Calculated properties

DFT (r2SCAN) gives CaLaNi10 (Pmmm, #47) an energy above hull of 1 meV/atom, a cohesive energy of 4.53 eV/atom, a states at Fermi level of 0.73 per eV per atom, an unenhanced Sommerfeld coefficient of 20.5 mJ/(mol K²) and a density of 7.74 g/cm³.
PBEsol+DMFT gives Ir3RhCu (Cm) an electronic heat capacity coefficient γ of 11.915 mJ/(mol K²).
DFT (r2SCAN) gives Ca8IrBi2 (C2/m, #12) an energy above hull of 101 meV/atom, a cohesive energy of 3.11 eV/atom, a states at Fermi level of 0.38 per eV per atom, an unenhanced Sommerfeld coefficient of 9.8 mJ/(mol K²), a density of 4.37 g/cm³ and a formation energy with spin-orbit coupling of -0.512 eV/atom.
DFT (r2SCAN) predicts that Ni2CuZn6 (P-3m1, #164) has an energy above hull of 52 meV/atom, a cohesive energy of 2.59 eV/atom, a states at Fermi level of 0.37 per eV per atom, an unenhanced Sommerfeld coefficient of 7.83 mJ/(mol K²) and a density of 8.46 g/cm³.
DFT (r2SCAN) gives MnPtRhO6 (P-31c) an energy above hull of 169 meV/atom, a cohesive energy of 4.52 eV/atom, a states at Fermi level of 0.36 per eV per atom, an unenhanced Sommerfeld coefficient of 7.65 mJ/(mol K²), a density of 8.33 g/cm³ and a formation energy with spin-orbit coupling of -1.041 eV/atom.
DFT (r2SCAN) gives La2AuSn8 (P4/mmm, #123) an energy above hull of 122 meV/atom, a cohesive energy of 3.74 eV/atom, a states at Fermi level of 0.50 per eV per atom, an unenhanced Sommerfeld coefficient of 13.0 mJ/(mol K²), a density of 7.85 g/cm³ and a formation energy with spin-orbit coupling of -0.343 eV/atom.
PBEsol+DMFT gives TiGaO3 (R-3, #148) an electronic heat capacity coefficient γ of 21.305 mJ/(mol K²).
DFT (r2SCAN) predicts that NiP (Cmc2_1, #36) has an energy above hull of 45 meV/atom, a cohesive energy of 4.46 eV/atom, a states at Fermi level of 0.37 per eV per atom, an unenhanced Sommerfeld coefficient of 1.76 mJ/(mol K²) and a density of 6.08 g/cm³.
In the lab, Fe3Al2Si3O12 (Ia-3d) shows a standard entropy of 339.93 J/(mol K) (almandine, 298 K, assessed for consistency with phase equilibria) and a heat capacity of 356 J/(mol K) (almandine (garnet)). harmonic phonons (r2SCAN+U, with PBEsol+U's Born charges) predicts that Fe3Al2Si3O12 (Ia-3d) (element: Fe) has a ratio of the lowest phonon gap's upper edge to its lower (1 if there is no gap) by r2SCAN+U of 1.24, a zero-point energy by r2SCAN+U of 86.5 meV per atom, a vibrational entropy at 298 K by r2SCAN+U of 296 J/(mol K), a harmonic heat capacity at 298 K by r2SCAN+U of 334 J/(mol K), a mean frequency of Fe's vibrations by r2SCAN+U of 168 cm⁻¹ and a mean force constant of Fe by r2SCAN+U of 118 N/m.
r2SCAN+U+rVV10 predicts that Ag3MnBr7 (Cm) has an energy above hull of 88 meV/atom, a states at Fermi level of 0.54 per eV per atom, an unenhanced Sommerfeld coefficient of 14.0 mJ/(mol K²) and a density of 4.80 g/cm³.
DFT (r2SCAN) predicts that Sc2NiCuGa4 (Amm2, #38) has an energy above hull of 0.0 meV/atom, a cohesive energy of 4.10 eV/atom, a states at Fermi level of 0.25 per eV per atom, an unenhanced Sommerfeld coefficient of 4.72 mJ/(mol K²) and a density of 6.57 g/cm³.
PBEsol+DMFT gives ScHf2Fe9 (R-3m, #166) (+4.5% biaxial strain in the (0001) plane) an electronic heat capacity coefficient γ of 185.2 mJ/(mol K²).